First-principles data

PBEsol gives ordered Mg$_{0.5}$Zn$_{0.5}$Se [Pmc2$_{1}$, orthorhombic] a unit cell volume (8 atoms) of 194.2 Å³.
r2SCAN+rVV10 gives V$_{7}$Te$_{10}$ [P$\bar{1}$, triclinic] a unit cell volume (Z = 1) of 418.5 Å³.
WC predicts that geikielite (TiMgO$_{3}$) [R$\bar{3}$, rhombohedral] has a unit cell volume (hexagonal axes, Z = 6) of 309.9 Å³.
PBE+D3 predicts that In2PAs [P-4m2] has a unit cell volume (4 atoms) of 109.5 Å³.
r2SCAN gives CeRhSb [Pnma] a unit cell volume (12 atoms) of 270.7 Å³.
revTPSS gives NbRb$_{3}$O$_{8}$ [I$\bar{4}$2m, tetragonal] a unit cell volume (Z = 2) of 418.7 Å³.
r2SCAN predicts that In$_{2}$Pd$_{4}$YLa [P$\bar{6}$m2, hexagonal] has a unit cell volume of 169.0 Å³ and a number of atoms in the cell of 8.
PBE gives HfK$_{2}$F$_{6}$ [Fm$\bar{3}$m, cubic] a unit cell volume of 667.8 Å³ and a number of formula units Z of 4.
r2SCAN gives CoNb$_{4}$Ge [P4/mcc, tetragonal] a unit cell volume (Z = 2) of 195.8 Å³.
PBEsol gives LiAgSb$_{2}$F$_{12}$ [R$\bar{3}$m, rhombohedral] a unit cell volume (hexagonal axes) of 830.0 Å³ and a number of atoms in the cell of 48.
PBE+D3(BJ) predicts that SnZrS$_{2}$Se$_{2}$ [Cm, monoclinic] has a unit cell volume of 285.0 Å³ and a number of formula units Z of 2.
vdW-DF gives Ti$_{2}$In$_{2}$O$_{7}$ [C2/m, monoclinic] a unit cell volume of 322.3 Å³ and a number of formula units Z of 2.
MS-PBEl gives Li4OI2 [I4/mmm] (remark: doubtful: it relaxed to a cell whose proportions differ from the given one's by over 8%) a unit cell volume of 281.4 Å³ and a number of formula units Z of 2.
PBE predicts that Sn$_{4}$Co$_{8}$Er$_{3}$ [P6$_{3}$mc, hexagonal] has a unit cell volume (Z = 2) of 504.3 Å³.
MACE-MPA-0 (machine-learned potential) gives Co$_{3}$AgNi [Cm, monoclinic] a unit cell volume of 124.1 Å³ and a number of atoms in the cell of 10.
r2SCAN predicts that Sn$_{3}$Pt$_{3}$Th$_{2}$Ac [P6$_{3}$/mcm, hexagonal] has a unit cell volume of 456.3 Å³ and a number of atoms in the cell of 18.